Simulation summary

* ZrTi3Ru4 [Pmmm]: r2SCAN meta-GGA unscreened Drude plasma energy 4.67 eV, lowest of the three principal unscreened plasma energies 4.46 eV, energy of the lowest-lying plasmon 11.19 eV, solar absorptance at zero transmittance 44 %, visible transmittance T$_{vis}$ at a film thickness of 10 nm 12 %, bandwidth of hyperbolic dispersion 0.00 eV
* zirconium niobium telluride (Zr$_{3}$NbTe$_{8}$) [R$\bar{3}$m]: r²SCAN+rVV10 unscreened Drude plasma energy 2.38 eV, lowest of the three principal unscreened plasma energies 0.85 eV, energy of the lowest-lying plasmon 17.10 eV, solar absorptance at zero transmittance 59 %, visible transmittance T$_{vis}$ at a film thickness of 10 nm 61 %, bandwidth of hyperbolic dispersion 0.34 eV
* Sc$_{4}$Co intermetallic [I4$_{1}$/amd]: r2SCAN meta-GGA unscreened Drude plasma energy 2.05 eV, energy of the lowest-lying plasmon 12.65 eV, solar absorptance at zero transmittance 46 %, visible transmittance T$_{vis}$ at a film thickness of 10 nm 26 %, bandwidth of hyperbolic dispersion 0.00 eV, average imaginary part of the interband relative permittivity (800–2500 nm) 32
* Sr$_{2}$PtSn intermetallic [P2$_{1}$/m]: r2SCAN meta-GGA unscreened Drude plasma energy 1.95 eV, lowest of the three principal unscreened plasma energies 0.88 eV, energy of the lowest-lying plasmon 10.40 eV, solar absorptance at zero transmittance 55 %, visible transmittance T$_{vis}$ at a film thickness of 10 nm 45 %, bandwidth of hyperbolic dispersion 0.00 eV
* yttrium palladium gallium silicide (Y$_{3}$PdGa$_{3}$Si$_{2}$) [P$\bar{6}$2m]: r2SCAN meta-GGA unscreened Drude plasma energy 3.45 eV, lowest of the three principal unscreened plasma energies 3.09 eV, energy of the lowest-lying plasmon 14.78 eV, solar absorptance at zero transmittance 47 %, visible transmittance T$_{vis}$ at a film thickness of 10 nm 21 %, bandwidth of hyperbolic dispersion 0.00 eV
* ZrMn$_{4}$Al intermetallic [F$\bar{4}$3m]: r2SCAN meta-GGA unscreened Drude plasma energy 2.07 eV, energy of the lowest-lying plasmon 16.95 eV, plasmonic quality factor −ε$_{1}$/ε$_{2}$ at 633 nm 0.23, solar absorptance at zero transmittance 38 %, visible transmittance T$_{vis}$ at a film thickness of 10 nm 19 %, average imaginary part of the interband relative permittivity (800–2500 nm) 50
* zirconium rhodium tin antimonide (Zr$_{10}$RhSnSb$_{4}$) [I422]: r2SCAN meta-GGA unscreened Drude plasma energy 2.25 eV, lowest of the three principal unscreened plasma energies 1.58 eV, energy of the lowest-lying plasmon 16.88 eV, plasmonic quality factor −ε$_{1}$/ε$_{2}$ at 633 nm 0.14, solar absorptance at zero transmittance 44 %, visible transmittance T$_{vis}$ at a film thickness of 10 nm 34 %
* Y$_{3}$Au$_{2}$Ga$_{9}$ intermetallic [Immm]: r2SCAN meta-GGA unscreened Drude plasma energy 4.26 eV, lowest of the three principal unscreened plasma energies 3.37 eV, energy of the lowest-lying plasmon 14.10 eV, solar absorptance at zero transmittance 38 %, visible transmittance T$_{vis}$ at a film thickness of 10 nm 15 %, bandwidth of hyperbolic dispersion 0.00 eV
* ZnSn intermetallic [P6$_{3}$/mmc]: r2SCAN meta-GGA unscreened Drude plasma energy 8.29 eV, lowest of the three principal unscreened plasma energies 8.19 eV, energy of the lowest-lying plasmon 12.77 eV, plasmonic quality factor −ε$_{1}$/ε$_{2}$ at 633 nm 1.7, solar absorptance at zero transmittance 16 %, visible transmittance T$_{vis}$ at a film thickness of 10 nm 19 %
* LaPd$_{2}$Pt$_{3}$ intermetallic [P6/mmm]: r2SCAN meta-GGA unscreened Drude plasma energy 4.69 eV, lowest of the three principal unscreened plasma energies 4.40 eV, energy of the lowest-lying plasmon 6.65 eV, plasmonic quality factor −ε$_{1}$/ε$_{2}$ at 633 nm 0.29, solar absorptance at zero transmittance 37 %, visible transmittance T$_{vis}$ at a film thickness of 10 nm 19 %
* CaPtZn2 [Pnma]: r2SCAN meta-GGA unscreened Drude plasma energy 3.70 eV, lowest of the three principal unscreened plasma energies 3.00 eV, energy of the lowest-lying plasmon 11.83 eV, plasmonic quality factor −ε$_{1}$/ε$_{2}$ at 633 nm 0.36, solar absorptance at zero transmittance 40 %, visible transmittance T$_{vis}$ at a film thickness of 10 nm 33 %
* Ca$_{4}$Au intermetallic [Fdd2]: r2SCAN meta-GGA unscreened Drude plasma energy 2.97 eV, lowest of the three principal unscreened plasma energies 2.81 eV, energy of the lowest-lying plasmon 3.97 eV, transparency bandwidth above the plasmon resonance 0.00 eV, plasmonic quality factor −ε$_{1}$/ε$_{2}$ at 633 nm 1.9, solar absorptance at zero transmittance 27 %
* CaPd$_{4}$In$_{6}$ intermetallic [I$\bar{4}$2m]: r2SCAN meta-GGA unscreened Drude plasma energy 3.74 eV, lowest of the three principal unscreened plasma energies 3.58 eV, energy of the lowest-lying plasmon 11.12 eV, solar absorptance at zero transmittance 41 %, visible transmittance T$_{vis}$ at a film thickness of 10 nm 20 %, bandwidth of hyperbolic dispersion 0.00 eV
* calcium tin antimonide (Ca$_{2}$SnSb$_{4}$) [P$\bar{4}$m2]: r²SCAN+rVV10 unscreened Drude plasma energy 4.40 eV, lowest of the three principal unscreened plasma energies 1.31 eV, energy of the lowest-lying plasmon 14.04 eV, solar absorptance at zero transmittance 47 %, visible transmittance T$_{vis}$ at a film thickness of 10 nm 39 %, bandwidth of hyperbolic dispersion 0.69 eV
* Ba$_{2}$Ag$_{5}$Zn$_{3}$ intermetallic [P$\bar{4}$m2]: r2SCAN meta-GGA unscreened Drude plasma energy 4.03 eV, lowest of the three principal unscreened plasma energies 3.40 eV, energy of the lowest-lying plasmon 8.13 eV, plasmonic quality factor −ε$_{1}$/ε$_{2}$ at 633 nm 0.79, solar absorptance at zero transmittance 30 %, visible transmittance T$_{vis}$ at a film thickness of 10 nm 31 %
* Y$_{6}$Rh$_{5}$Ga intermetallic [Immm]: r2SCAN meta-GGA unscreened Drude plasma energy 4.36 eV, lowest of the three principal unscreened plasma energies 4.05 eV, energy of the lowest-lying plasmon 11.36 eV, plasmonic quality factor −ε$_{1}$/ε$_{2}$ at 633 nm 0.56, solar absorptance at zero transmittance 40 %, visible transmittance T$_{vis}$ at a film thickness of 10 nm 47 %